DFT (LDA) gives ordered PbGe₀.₄Si₀.₆ in Imm2 a density of states within about 0.2 eV of the Fermi level of 0.390 states/eV per atom.